V5P3N (P63/mcm), neutral O interstitial, 36-atom cell by r²SCAN → maximum host-atom displacement 0.665 Å
TiNbZn (No. 129) by r²SCAN → absorptive part of the interband relative permittivity at 3 eV 17, absorptive part of the interband relative permittivity at 5 eV 10
Al2NP (No. 115), O_N defect, substitution level 1/8 by SevenNet-0 (machine-learned potential) → energy of substitution -2.11 eV
half-Heusler ZrRuSb by PBEsol + spin-orbit coupling → plasma frequency 4.0 eV, Fermi-surface rms of the electron group velocity 0.30 ×10⁶ m/s, density of states at the Fermi level for both spins 1.40 per eV per atom, Eliashberg coupling constant λ 0.78, electron-phonon coupling parameter for transport 0.79, energy below which phonons contribute 50% of the transport coupling constant λtr 18 meV
Pd3P2S8 (No. 164) by r2SCAN+D4 → ΔEf -0.39 eV per atom
NiMn3O8 (No. 166) by r2SCAN+U+rVV10 → electron mass m* in the basal (ab) plane 1.1 m_e, electron mass parallel to the c-axis 1.6 m_e
K4ZnSb2 (No. 166) by PBEsol → ΔEf -0.40 eV per atom
AuCl (No. 141) by r2SCAN+rVV10 and r2SCAN → Froehlich coupling parameter of the electron polaron 0.177, conduction-band polaron binding energy 3.6 meV, electron-polaron mass m_pol 0.19 m_e, Fröhlich polaron coupling constant for holes 0.347, hole polaron stabilization energy 7.2 meV, h⁺ polaron eff. mass 0.45 m_e
TiFe6Si5 (No. 71) by r²SCAN → G 169 GPa, E 419 GPa, transverse contraction ratio 0.24, density 6.90 g/cm3, modulus of hydrostatic compression 269 GPa, universal elastic anisotropy index 0.02
Sc2ZnIn (Fm-3m) by SevenNet-0 (machine-learned potential) → lowest zone-center optical phonon frequency (negative if imaginary) 61.43 cm⁻¹
C11H9NO2 (No. 2) by r2SCAN+rVV10 → Pugh ratio (K/G) 2.97, longitudinal elastic wave velocity (vl) 3.65 km s⁻¹, transverse elastic wave velocity vt 1.76 km s⁻¹, mean sound velocity vm 1.98 km s⁻¹, θ_Debye 281 K, amorphous limit of the lattice thermal conductivity 0.91 W m⁻¹ K⁻¹
ZrS2 (No. 166), Va_Zr defect by HSE06 → (0/2−) transition level above the valence band 1.33 eV, (0/2−) transition level below the conduction band 0.30 eV
SmAgPb (No. 186) by r²SCAN → ħω_p (intraband, unscreened) 1.72 eV, smallest principal Drude plasma energy ħω_p 1.22 eV, fraction of incident sunlight absorbed by an opaque specimen 48 %, T_vis of a 10 nm film 20 %, average interband contribution to Im(ε) in the 800–2500 nm range 17
Ba3Ge6O12N2 (No. 147) by r²SCAN → energy separation ΔE to the next valence band 0.01 eV
Co2Ga2Se5 (No. 164) by rVV10 → calculated bandgap energy 0.00 eV
MgNi3In2 (No. 65) by r²SCAN → C11 207 GPa, C12 48.6 GPa, C13 113 GPa, C22 199 GPa, C23 112 GPa, C33 146 GPa
SnZrBr6 (R-3) by HSE06 → ΔEf -1.31 eV per atom
crystalline Ti3VN4 in contact with ZrO2 by r2SCAN with HSE06 band edges (remark: a learned potential made the glass; doubtful) → p-type Schottky barrier height 4.136 eV
Pu4BiPb3 (No. 221) by rVV10 (remark: not the ground state) → volume per atom 34.0 Å^3/atom
Th2Cu (No. 140) by r²SCAN → C11 124 GPa, C12 60.0 GPa, C13 51.2 GPa, C33 106 GPa, C44 34.5 GPa, C66 21.9 GPa
a-Ta-Zr-Ti-O (cation ratio Ta:Zr:Ti = 43:38:19) by r2SCAN+rVV10 (remark: a learned potential made the glass; this method failed its lab check; its conductivities tend to be low) → κAF(100 K) 0.415 W m⁻¹ K⁻¹, κAF(150 K) 0.583 W m⁻¹ K⁻¹, κAF(200 K) 0.708 W m⁻¹ K⁻¹, κAF(250 K) 0.799 W m⁻¹ K⁻¹, κAF(400 K) 0.951 W m⁻¹ K⁻¹, κAF(500 K) 1.00 W m⁻¹ K⁻¹
ordered AgInSe0.5S1.5 (No. 5), (001) biaxial strain, ε = +0.5% by HSE12 → lowest zone-center optical phonon frequency (negative if imaginary) 36.79 cm⁻¹
ErIrP (Pnma) by PBEsol → G 101 GPa, E 255 GPa
CsSr2YBr8 (P2/m) by r2SCAN + spin-orbit coupling → spin-orbit-induced spin splitting in the valence band 0.00 meV, valence-band spin-splitting coefficient α 0.00 eV Å, magnitude of the conduction-band spin splitting 0.00 meV, conduction-band spin-splitting coefficient α 0.00 eV Å
Ba2MgGa2P4 (No. 12) by HSE06 + spin-orbit coupling → undoped conductivity σ divided by scattering time τ at 600 K 0.0024 ×10¹⁸ per Ω m s, undoped conductivity σ divided by scattering time τ at 900 K 0.080 ×10¹⁸ per Ω m s
Zr2ZnSi (010) (No. 38), slab thickness = 3.8 Å by r²SCAN → γ_surf 2.11 J m-2
Ti3Pt4Bi2Sb2 (110) (No. 121), TiPt2Sb2-terminated, with Pt beneath, from the bulk band edges by r²SCAN → E_vac − E_VBM 4.65 eV
Tm2CuB4O10 (No. 14) by r2SCAN+U → ΔEf -2.97 eV per atom
Pb2Cl3F (No. 12) by HSE06 → calculated bandgap energy 4.09 eV
vertical arsenene/WSTe heterostructure of monolayers by r2SCAN+rVV10 → E_bind 14.31 meV Å⁻², interfacial distance 3.868 Å, potential step due to the interface dipole 0.119 eV
Pb8Tc2O11 (P4/nnc) by r²SCAN → density 7.84 g/cm3, energy relative to the most stable decomposition products 186 meV/atom, energy of cohesion 4.29 eV per atom
CsAgBaBr4 (No. 11) by HSE06 → calculated bandgap energy 4.14 eV